Computed values

1. MgCr₂HfS₆ (#146): r2SCAN meta-GGA effective density of valence states at 300 K 5.8e+19 per cm³, distance to the next valence band of its spin 0.06 eV, distance to the valence top of the other spin 0.09 eV
2. SrCa₁₂Mg₆ (#148): r2SCAN meta-GGA field gradient Vzz (Sr) 2.75 ×10²¹ V/m², field gradient's asymmetry (Sr) 0.00, quadrupole coupling size (Sr) 20.3 MHz, highest NQR line (Sr) 3.38 MHz, field gradient Vzz (Mg) 0.42 ×10²¹ V/m², field gradient's asymmetry (Mg) 0.55
3. CsCl-type YbIr (110) surface, 9.3 Å film: HSE06 hybrid DFT (remark: doubtful: it includes the strain energy of another functional's geometry) surface energy 1.23 J/m²
4. CaPt₂Al₃ (#191): r2SCAN meta-GGA reflectance (450 nm) 52 %, reflectance (550 nm) 68 %, reflectance (633 nm) 77 %, reflectance (650 nm) 78 %
5. Cr3Al (Immm): r2SCAN meta-GGA electron mass (along a) 0.55 m_e, electron mass (along b) 1.1 m_e, electron mass (along c) 1.5 m_e
6. Sc₄SeS₂ (#166): r2SCAN meta-GGA field gradient Vzz (Se) 3.98 ×10²¹ V/m², field gradient's asymmetry (Se) 0.00, field gradient Vzz (S) -0.11 ×10²¹ V/m², field gradient's asymmetry (S) 0.00, quadrupole coupling size (S) 0.185 MHz, highest NQR line (S) 0.093 MHz
7. CdBeSe2 (Pna21), (120) surface: r2SCAN meta-GGA surface energy 0.39 J/m²
8. Y3AlO6 (Cmc21), O vacancy, site 8b at 0.16 0.02 0.27, in the growth that favours it most: r²SCAN with HSE06 band edges formation energy with Fermi level in mid gap -0.18 eV
9. AlP(110) (F-43m) covered by CoPt(100) (P4/mmm): r²SCAN+rVV10 (remark: this method failed a lab check: work of separation) work of separation 2.83 J/m²
10. Sr₅IrSnN₂ (#123): r²SCAN+rVV10 nearest neighbours (Ir–N) 1.93 Å, nearest neighbours (Sr–N) 2.53 Å, nearest neighbours (Sr–Sn) 3.66 Å
11. Ta3N5 (Cmcm): r2SCAN meta-GGA electron Frohlich coupling 0.848, electron polaron binding 72 meV, electron polaron mass 0.58 m_e, hole Frohlich coupling 0.816, hole polaron binding 70 meV, hole polaron mass 0.69 m_e
12. GdSi₃N₅ (#19): r2SCAN meta-GGA magnetic moment 0.78 μB per atom
13. Ba₃CuPtO₆ (#15), at 600 K: r2SCAN meta-GGA lattice thermal conductivity (a) 2.8 W/(m K), lattice thermal conductivity (b) 1.8 W/(m K), lattice thermal conductivity (c) 2.7 W/(m K)
14. Sr₄Ru₃O₁₂ (10-17) surface (#148): r2SCAN meta-GGA surface energy 0.85 J/m²
15. AgIn₅S₈ (#216): r²SCAN's bands fitted to HSE06's (with spin-orbit coupling) band gap of the bands used, in HSE06 with spin-orbit coupling 0.95 eV
16. NbWMo4 (C2/m): r2SCAN meta-GGA (remark: metallic, and in good metals electrons carry most of the heat) bulk over shear modulus 2.20, longitudinal sound speed 6.09 km/s, transverse sound speed 3.24 km/s, mean sound speed 3.62 km/s, Debye temperature 428 K, minimum lattice thermal conductivity 1.1 W/(m K)